{"compound": "Bi2NiMnO6(11-1)", "space_group": "P2_1/c", "method": "r²SCAN", "remark": "may be polar", "surface formation energy [J m-2]": 0.9}
{"compound": "CaCrH5", "space_group": "Pnma", "method": "r²SCAN", "energy above the ground-state hull [meV atom⁻¹]": 0.0, "atomisation energy per atom [eV atom⁻¹]": 2.82, "calculated density [g/cc]": 2.60}
{"compound": "Sn3Si5CGe7", "space_group": "Cm", "system": "neutral Si-site vacancy (site 3 of 5), supercell size: 48 atoms", "method": "HSEsol", "DOS near E_F (about ±0.4 eV) [states/eV per atom]": 0.133}
{"compound": "InTiO", "space_group": "P321", "method": "r²SCAN", "remark": "the magnetic order is undecided", "net magnetic moment μ [μB/atom]": 0.0}
{"compound": "ZB InP", "system": "pair made of Mg on the In site and an In-site vacancy", "method": "HSE06", "remark": "Mg_In–v_In can rearrange into a lower defect; v_In can rearrange into a lower defect", "binding energy (energy cost of separating the pair) for E_F at the CBM [eV]": -0.77}
{"compound": "NpAs2", "space_group": "P4/nmm", "expt.": "ordered moment = 1.45 μB (ZrSiS type, for Np)", "method": "TM", "DOS near E_F (about ±0.4 eV) [states/eV per atom]": 1.200, "spin polarization P close to the Fermi level [%]": 67.18, "largest local spin magnetic moment μ_spin [μB]": 3.020}
{"compound": "Ni8Zn2Sn", "space_group": "C2/m", "method": "r²SCAN", "net magnetic moment μ [μB/atom]": 0.2}
{"compound": "amorphous La2Hf2O7", "system": "Zr on Hf's site, mean over sites", "method": "r²SCAN", "remark": "the same calculation in HSE06 failed its lab check; a learned potential made the glass", "E(1+/0) - E_VBM [eV]": 0.13, "E(0/1-) - E_VBM [eV]": 3.99}
{"compound": "Cu2HgSiTe3S", "space_group": "Cm", "system": "free holes", "method": "HSE06 + SOC", "maximum power factor divided by relaxation time at room temperature with a Seebeck coefficient magnitude of at least 100 μV/K [×10¹⁰ W/(m K² s)]": 3.2, "maximum power factor divided by relaxation time at 600 K with a Seebeck coefficient magnitude of at least 100 μV/K [×10¹⁰ W/(m K² s)]": 25}
{"compound": "BaLu2O4", "space_group": "Cmcm", "method": "r²SCAN", "shear modulus [GPa]": 66.3, "modulus of elasticity in tension [GPa]": 170, "Poisson's ratio ν": 0.29, "calculated density [g/cc]": 8.72, "K [GPa]": 133, "universal elastic anisotropy (A_U)": 0.42}
{"compound": "Ni9Pt2Sb", "space_group": "P4/mmm", "method": "r²SCAN", "ΔH_f [eV atom⁻¹]": -0.1}
{"compound": "bismuth selenide (0001)/indium monosulfide (100) heterostructure", "method": "r2SCAN+rVV10 with HSE06 band edges", "E_v(film) - E_v(substrate) [eV]": 1.57, "E_c(film) - E_c(substrate) [eV]": -0.101}
{"compound": "Bi4Te3Se3", "space_group": "Cm", "method": "HSE06 + SOC", "undoped electrical conductivity over relaxation time at room temperature [×10¹⁸ per Ω m s]": 0.035, "undoped electrical conductivity over relaxation time at 600 K [×10¹⁸ per Ω m s]": 0.78, "undoped electrical conductivity over relaxation time at 900 K [×10¹⁸ per Ω m s]": 2.6}
{"compound": "MnCo3Zn", "space_group": "Cmcm", "method": "r²SCAN", "avg. Bader charge (Mn) [e]": 0.46, "avg. Bader charge (Co) [e]": -0.18, "avg. Bader charge (Zn) [e]": 0.09}
{"compound": "HgCd3Se4", "space_group": "Pmn2_1", "system": "interstitial H atom", "method": "r2SCAN+rVV10 with HSE06 band edges", "E(1+/0) - E_VBM [eV]": 1.13, "E_CBM - E(1+/0) [eV]": 0.01}
{"compound": "Sr2Ti2As2OF2", "space_group": "I4/mmm", "method": "r²SCAN", "net magnetic moment μ [μB/atom]": 0.0}
{"compound": "RuPS", "space_group": "P2_1/c", "system": "F on the S site", "method": "r2SCAN with HSE06 band edges", "PL band width W(300 K) for electron capture by the +1 state [eV]": 0.27}
{"compound": "Ag4Ge2Te5", "space_group": "R-3m", "method": "r2SCAN+rVV10", "nearest-neighbour bond length d(Ag–Te) [Å]": 2.70, "nearest-neighbour bond length d(Ge–Te) [Å]": 2.96}
{"compound": "In4GeS4", "space_group": "Pa-3", "method": "r²SCAN", "Froehlich coupling parameter of the electron polaron": 0.410, "stabilisation energy of the electron polaron [meV]": 14, "electron polaron mass [mₑ]": 0.18, "Fröhlich polaron coupling constant for holes": 1.00, "hole-polaron binding energy E_b [meV]": 34, "m_pol (holes) [mₑ]": 1.6}
{"compound": "I-42d ZnGeAs2(110) on P-4m2 InGaAs2(112) [zincblende (110)], fit 2", "method": "r2SCAN+rVV10 with HSE06 band edges", "remark": "not checked against measurements", "E_v(film) - E_v(substrate) [eV]": 0.01, "E_c(film) - E_c(substrate) [eV]": 0.47}
{"compound": "IrAuCu2", "space_group": "R3m", "method": "N12", "atomic volume [A^3/atom]": 14}
{"compound": "Ca2VO4Cl", "space_group": "Pbcm", "system": "O on the Cl site", "method": "r2SCAN with HSE06 band edges", "E(2+/1+) - E_VBM [eV]": 0.12, "E_CBM - E(2+/1+) [eV]": 4.81, "E(1+/0) - E_VBM [eV]": 1.42, "E_CBM - E(1+/0) [eV]": 3.51, "E(0/1-) - E_VBM [eV]": 2.58, "E_CBM - E(0/1-) [eV]": 2.35}
{"compound": "Ba2PdZrSe5", "space_group": "Cmc21", "method": "r2SCAN+rVV10", "electric field gradient (EFG) V_zz at zirconium nuclei [×10²¹ V/m²]": -4.97, "EFG asymmetry parameter η at the Zr site": 0.49, "absolute value of eQV_zz/h at the zirconium nucleus [MHz]": 21.2, "frequency of the uppermost Zr NQR line [MHz]": 6.09}
{"compound": "BeAl2SiN4", "space_group": "I-42m", "method": "r2SCAN shifted to the HSE06 gap", "absorption threshold for vertical transitions at α = 1 μm⁻¹ [eV]": 6.04, "theoretical optical absorption onset relative to E_g [eV]": 1.35, "absorption threshold for vertical transitions at α = 10 μm⁻¹ [eV]": 6.62, "direct optical absorption coefficient α at λ = 589 nm [per μm]": 0.00, "ideal solar cell efficiency η (thickness L = 0.5 μm, direct absorption) [%]": 0.0}
{"compound": "CdHg4Se3Te2", "space_group": "Imm2", "system": "-0.8% (001) biaxial strain", "method": "PBEsol", "atomic volume [A^3/atom]": 31}
{"compound": "La3ScMg2", "space_group": "Cmmm", "method": "r²SCAN", "nearest-neighbour bond length d(La–Sc) [Å]": 3.33, "nearest-neighbour bond length d(La–Mg) [Å]": 3.40}
{"compound": "Cu2ZnGaS4", "space_group": "I-42m", "method": "r²SCAN", "bulk elastic modulus [GPa]": 84}
{"compound": "CaMg2WN4", "space_group": "Pmn21", "method": "r²SCAN", "C44 [GPa]": 50.7, "C55 [GPa]": 71.7, "C66 [GPa]": 64.2}
{"compound": "NiMnF8(001)", "space_group": "Pmmn", "method": "HSE06, as a correction to r2SCAN+rVV10", "surface HSE06-calculated ionization energy (IE) [eV]": 11.70, "HSE06 electron affinity of the most stable surface [eV]": 8.76}
{"compound": "ScCuOS(11-20)", "space_group": "R-3m", "system": "3.6-Å-thick slab", "method": "HSE06", "theoretical bandgap energy [eV]": 2.4}
{"compound": "MgCd3Te4", "space_group": "Amm2", "system": "free holes", "method": "r2SCAN + SOC", "(PF/τ)_max (300 K) [×10¹⁰ W/(m K² s)]": 6.4, "(PF/τ)_max (600 K) [×10¹⁰ W/(m K² s)]": 18, "(PF/τ)_max (900 K) [×10¹⁰ W/(m K² s)]": 30}
{"compound": "ScInSe3", "space_group": "I4mm", "method": "r2SCAN+rVV10", "atomic volume [A^3/atom]": 25}